Simulation summary

SbP<sub>5</sub> (Cm), at 600 K | r²SCAN+rVV10 | lattice thermal conductivity 3.1 W m-1 K-1 | κ<sub>L</sub> (isotopically pure) 3.2 W m-1 K-1 | lattice thermal conductivity κ<sub>L</sub> for 100 nm grains 2.6 W m-1 K-1 | thermal diffusivity α (lattice only) 1.8 mm²/s | isochoric heat capacity per unit volume 1.71 MJ/(m³ K) | anharmonic phonon line width in % of frequency (heat-capacity-weighted average) 2.6
Ga<sub>2</sub>TeS<sub>4</sub> (I4/m), at 300 K | r²SCAN+rVV10 | lattice thermal conductivity 6.5 W m-1 K-1 | κ<sub>L</sub> (isotopically pure) 6.6 W m-1 K-1 | lattice thermal conductivity κ<sub>L</sub> for 100 nm grains 3.7 W m-1 K-1 | thermal diffusivity α (lattice only) 4.0 mm²/s | isochoric heat capacity per unit volume 1.63 MJ/(m³ K) | anharmonic phonon line width in % of frequency (heat-capacity-weighted average) 1.7
CrSnSbO<sub>6</sub> (P4<sub>2</sub>nm), at 300 K | r²SCAN+U | lattice thermal conductivity 34 W m-1 K-1 | κ<sub>L</sub> (isotopically pure) 35 W m-1 K-1 | lattice thermal conductivity κ<sub>L</sub> for 100 nm grains 15 W m-1 K-1 | thermal diffusivity α (lattice only) 13 mm²/s | isochoric heat capacity per unit volume 2.65 MJ/(m³ K) | anharmonic phonon line width in % of frequency (heat-capacity-weighted average) 0.64
La<sub>2</sub>MgNiO<sub>6</sub> (R-3), at 600 K | r²SCAN+U | phononic part of the thermal conductivity for heat flow along the crystallographic a axis 1.7 W m-1 K-1 | b-direction phonon thermal conductivity k<sub>ph</sub> 1.7 W m-1 K-1 | lattice part of the thermal conductivity along c 1.9 W m-1 K-1